crystal; symmetry; case; functional; result
rhombohedral In₂Sb₂Te₃; R-3m, rhombohedral; start: r²SCAN; G0W0@r2SCAN; "G0W0 electron lifetime at 2 eV 10.9 fs; G₀W₀ IMFP for 2 eV electrons 4.1 nm; τh at 2 eV (G₀W₀) 6.0 fs; hot-hole inelastic mean free path λh at 2 eV from one-shot GW 3.9 nm; G₀W₀ IMFP for 5 eV electrons 2.0 nm"
Ni5B3; I4/mcm; -; G0W0@r2SCAN; "G0W0 electron lifetime at 2 eV 5.8 fs; G₀W₀ IMFP for 2 eV electrons 2.2 nm; G₀W₀ IMFP for 5 eV electrons 0.7 nm; τh at 2 eV (G₀W₀) 3.2 fs; hot-hole inelastic mean free path λh at 2 eV from one-shot GW 0.4 nm"
Ti₂GaC MAX phase; -; -; G0W0@r2SCAN; "G0W0 electron lifetime at 2 eV 6.9 fs; G₀W₀ IMFP for 2 eV electrons 2.2 nm; G₀W₀ IMFP for 5 eV electrons 0.5 nm; τh at 2 eV (G₀W₀) 6.5 fs; hot-hole inelastic mean free path λh at 2 eV from one-shot GW 2.8 nm"